Simulation summary

r2SCAN+U+rVV10 predicts that monoclinic C₂H₉Cl₂NNiO₄ (space group P2₁) has a ratio of bulk modulus to shear modulus of 2.10, a longitudinal wave speed cL of 4.78 km/s, a transverse elastic wave velocity vt of 2.58 km/s, a mean sound speed of 2.88 km/s, a θD of 405 K and a glass limit of κ_lat of 1.2 W m⁻¹ K⁻¹. r2SCAN+rVV10 predicts that triclinic GeVTe₃ (space group P1̄) has a ratio of bulk modulus to shear modulus of 1.62, a longitudinal wave speed cL of 2.92 km/s, a transverse elastic wave velocity vt of 1.70 km/s, a mean sound speed of 1.88 km/s, a θD of 184 K and a glass limit of κ_lat of 0.38 W m⁻¹ K⁻¹. DFT (r2SCAN) gives triclinic CsSbBrF₃ (space group P1̄) a ratio of bulk modulus to shear modulus of 2.20, a longitudinal wave speed cL of 2.38 km/s, a transverse elastic wave velocity vt of 1.27 km/s, a mean sound speed of 1.42 km/s, a θD of 144 K and a glass limit of κ_lat of 0.32 W m⁻¹ K⁻¹. r2SCAN+rVV10 gives triclinic C₁₂H₈IN₃ (space group P1̄) a ratio of bulk modulus to shear modulus of 2.59, a longitudinal wave speed cL of 3.16 km/s, a transverse elastic wave velocity vt of 1.59 km/s, a mean sound speed of 1.79 km/s, a θD of 240 K and a glass limit of κ_lat of 0.72 W m⁻¹ K⁻¹. DFT (r2SCAN) predicts that rhombohedral Y₃MgRh₈ (space group R3m) (remark: metallic, and in good metals electrons carry most of the heat) has a ratio of bulk modulus to shear modulus of 2.50, a longitudinal wave speed cL of 5.33 km/s, a transverse elastic wave velocity vt of 2.72 km/s, a mean sound speed of 3.05 km/s, a θD of 351 K and a glass limit of κ_lat of 0.90 W m⁻¹ K⁻¹. r2SCAN+rVV10 predicts that Ca3Ir (space group Cmcm) (remark: metallic, and in good metals electrons carry most of the heat) has a ratio of bulk modulus to shear modulus of 1.78, a longitudinal wave speed cL of 3.49 km/s, a transverse elastic wave velocity vt of 1.98 km/s, a mean sound speed of 2.20 km/s, a θD of 214 K and a glass limit of κ_lat of 0.44 W m⁻¹ K⁻¹. DFT (r2SCAN) predicts that 3R-copper aluminum dioxide has a ratio of bulk modulus to shear modulus of 2.13, a longitudinal wave speed cL of 7.72 km/s, a transverse elastic wave velocity vt of 4.15 km/s, a mean sound speed of 4.63 km/s, a θD of 643 K and a glass limit of κ_lat of 1.9 W m⁻¹ K⁻¹. DFT (r2SCAN) predicts that orthorhombic Y₂CoRuGa (space group Imm2) (remark: metallic, and in good metals electrons carry most of the heat) has a ratio of bulk modulus to shear modulus of 3.08, a longitudinal wave speed cL of 4.45 km/s, a transverse elastic wave velocity vt of 2.12 km/s, a mean sound speed of 2.38 km/s, a θD of 264 K and a glass limit of κ_lat of 0.67 W m⁻¹ K⁻¹. DFT (r2SCAN) predicts that YRu4As12 (space group Im-3) (remark: metallic, and in good metals electrons carry most of the heat) has a ratio of bulk modulus to shear modulus of 1.80, a longitudinal wave speed cL of 5.65 km/s, a transverse elastic wave velocity vt of 3.19 km/s, a mean sound speed of 3.55 km/s, a θD of 402 K and a glass limit of κ_lat of 0.97 W m⁻¹ K⁻¹. DFT (r2SCAN) gives tetragonal FeCoRh₆ (space group P4/mmm) (remark: metallic, and in good metals electrons carry most of the heat) a ratio of bulk modulus to shear modulus of 2.08, a longitudinal wave speed cL of 5.99 km/s, a transverse elastic wave velocity vt of 3.24 km/s, a mean sound speed of 3.62 km/s, a θD of 454 K and a glass limit of κ_lat of 1.2 W m⁻¹ K⁻¹. DFT (r2SCAN) predicts that orthorhombic Sr₂Rh₅Si₄ (space group Fmmm) (remark: metallic, and in good metals electrons carry most of the heat) has a ratio of bulk modulus to shear modulus of 2.13, a longitudinal wave speed cL of 5.46 km/s, a transverse elastic wave velocity vt of 2.94 km/s, a mean sound speed of 3.28 km/s, a θD of 374 K and a glass limit of κ_lat of 0.92 W m⁻¹ K⁻¹. DFT (r2SCAN) predicts that monoclinic Sr₂Mg₂Zn (space group C2/c) (remark: metallic, and in good metals electrons carry most of the heat) has a ratio of bulk modulus to shear modulus of 2.15, a longitudinal wave speed cL of 3.67 km/s, a transverse elastic wave velocity vt of 1.96 km/s, a mean sound speed of 2.19 km/s, a θD of 207 K and a glass limit of κ_lat of 0.42 W m⁻¹ K⁻¹. DFT (r2SCAN) gives La2Cu2AsO2S (space group P4mm) (remark: metallic, and in good metals electrons carry most of the heat) a ratio of bulk modulus to shear modulus of 1.92, a longitudinal wave speed cL of 4.72 km/s, a transverse elastic wave velocity vt of 2.62 km/s, a mean sound speed of 2.92 km/s, a θD of 334 K and a glass limit of κ_lat of 0.82 W m⁻¹ K⁻¹. r2SCAN+U gives triclinic Cu₂V₆O₁₅ (space group P1̄) (remark: metallic, and in good metals electrons carry most of the heat) a ratio of bulk modulus to shear modulus of 2.18, a longitudinal wave speed cL of 6.04 km/s, a transverse elastic wave velocity vt of 3.22 km/s, a mean sound speed of 3.60 km/s, a θD of 473 K and a glass limit of κ_lat of 1.4 W m⁻¹ K⁻¹. In the lab, CuI (zincblende, F-43m) shows a longitudinal speed of sound of 2.797 km/s (single crystal, 300 K, Hill average of single-crystal constants, ultrasonic pulse) and a Debye temperature of 181 K. r2SCAN+rVV10 gives β-copper monoiodide (space group P3̄m1) a ratio of bulk modulus to shear modulus of 2.10, a longitudinal wave speed cL of 2.61 km/s, a transverse elastic wave velocity vt of 1.41 km/s, a mean sound speed of 1.57 km/s, a θD of 158 K and a glass limit of κ_lat of 0.34 W m⁻¹ K⁻¹. r2SCAN+rVV10 predicts that triclinic C₂₈H₂₂CuN₈O₆ (space group P1̄) has a ratio of bulk modulus to shear modulus of 2.32, a longitudinal wave speed cL of 4.32 km/s, a transverse elastic wave velocity vt of 2.26 km/s, a mean sound speed of 2.53 km/s, a θD of 358 K and a glass limit of κ_lat of 1.1 W m⁻¹ K⁻¹. DFT (r2SCAN) gives orthorhombic Y₄BS₃ (space group Cmmm) (remark: metallic, and in good metals electrons carry most of the heat) a ratio of bulk modulus to shear modulus of 1.42, a longitudinal wave speed cL of 6.19 km/s, a transverse elastic wave velocity vt of 3.73 km/s, a mean sound speed of 4.12 km/s, a θD of 445 K and a glass limit of κ_lat of 1.0 W m⁻¹ K⁻¹. r2SCAN+rVV10 predicts that tetragonal AgAu₂AlTe₄ (space group I4̄2m) (remark: metallic, and in good metals electrons carry most of the heat) has a ratio of bulk modulus to shear modulus of 6.45, a longitudinal wave speed cL of 3.11 km/s, a transverse elastic wave velocity vt of 1.12 km/s, a mean sound speed of 1.27 km/s, a θD of 122 K and a glass limit of κ_lat of 0.31 W m⁻¹ K⁻¹. DFT (r2SCAN) gives orthorhombic RuTa₂O₇F (space group Cmmm) a ratio of bulk modulus to shear modulus of 1.96, a longitudinal wave speed cL of 7.26 km/s, a transverse elastic wave velocity vt of 4.00 km/s, a mean sound speed of 4.46 km/s, a θD of 584 K and a glass limit of κ_lat of 1.6 W m⁻¹ K⁻¹. DFT (r2SCAN) gives tetragonal BaScIn (space group P4/nmm) (remark: metallic, and in good metals electrons carry most of the heat) a ratio of bulk modulus to shear modulus of 1.73, a longitudinal wave speed cL of 3.48 km/s, a transverse elastic wave velocity vt of 1.99 km/s, a mean sound speed of 2.21 km/s, a θD of 201 K and a glass limit of κ_lat of 0.39 W m⁻¹ K⁻¹. DFT (r2SCAN) gives monoclinic Nb₂W₆Mo₃ (space group C2/m) (remark: metallic, and in good metals electrons carry most of the heat) a ratio of bulk modulus to shear modulus of 2.20, a longitudinal wave speed cL of 5.50 km/s, a transverse elastic wave velocity vt of 2.92 km/s, a mean sound speed of 3.27 km/s, a θD of 385 K and a glass limit of κ_lat of 0.99 W m⁻¹ K⁻¹. DFT (r2SCAN) predicts that cubic LaScZnAl (space group F4̄3m) (remark: metallic, and in good metals electrons carry most of the heat) has a ratio of bulk modulus to shear modulus of 1.60, a longitudinal wave speed cL of 4.78 km/s, a transverse elastic wave velocity vt of 2.79 km/s, a mean sound speed of 3.10 km/s, a θD of 323 K and a glass limit of κ_lat of 0.71 W m⁻¹ K⁻¹. DFT (r2SCAN) gives V6Mo3Cr (space group P21/m) (remark: metallic, and in good metals electrons carry most of the heat) a ratio of bulk modulus to shear modulus of 2.83, a longitudinal wave speed cL of 5.60 km/s, a transverse elastic wave velocity vt of 2.75 km/s, a mean sound speed of 3.08 km/s, a θD of 382 K and a glass limit of κ_lat of 1.1 W m⁻¹ K⁻¹. r2SCAN+U predicts that triclinic ZnCrSF₅ (space group P1) has a ratio of bulk modulus to shear modulus of 1.51, a longitudinal wave speed cL of 3.86 km/s, a transverse elastic wave velocity vt of 2.29 km/s, a mean sound speed of 2.54 km/s, a θD of 299 K and a glass limit of κ_lat of 0.74 W m⁻¹ K⁻¹.